Calculated properties

According to DFT-r2SCAN, LaIr$_2$As$_2$ (P4/nmm, no. 129) has a ΔE$_f$ of -0.89 eV/atom. According to r2SCAN+rVV10, CaIn2Bi (P4/mmm) has a ΔE$_f$ of -0.46 eV/atom. According to DFT-PBE, Na$_4$WO$_5$ (P-1, no. 2) has a ΔE$_f$ of -1.98 eV/atom. At the DFT-r2SCAN level, Ca$_2$CoTeO$_6$ (P2$_1$/c, no. 14) shows a ΔE$_f$ of -2.15 eV/atom. At the DFT-r2SCAN level, mercury (I4/mcm, no. 140) shows a ΔE$_f$ of 0.01 eV/atom. According to r2SCAN+rVV10, K$_2$RhC$_2$ (P-3m1, no. 164) has a ΔE$_f$ of 0.22 eV/atom. At the DFT-PBE level, VZrTiN$_3$ (I4mm, no. 107) (remark: doubtful: it includes the strain energy of another functional's geometry) shows a ΔE$_f$ of -1.42 eV/atom. At the r2SCAN+U level, Sr$_3$Co$_2$O$_7$ (P-1, no. 2) shows a ΔE$_f$ of -1.99 eV/atom. According to DFT-r2SCAN, AgSn$_2$ (Fm-3m, no. 225) has a ΔE$_f$ of 0.13 eV/atom. According to DFT-PBE, lead chromate (I4$_1$/amd, no. 141) has a ΔE$_f$ of -1.70 eV/atom. Experimentally, PbCrO4 (P21/c) has a formation enthalpy of -930.9 kJ/mol (298.15 K). At the DFT-PBE level, cubic K3Sb (Fm-3m) shows a ΔE$_f$ of -0.39 eV/atom. Measurements on K3Sb (Na3Bi type, P63/mmc) find a formation enthalpy of -45 kcal/mol (298 K). According to DFT-r2SCAN, YTiO$_3$Cl (C2/m, no. 12) has a ΔE$_f$ of -3.41 eV/atom.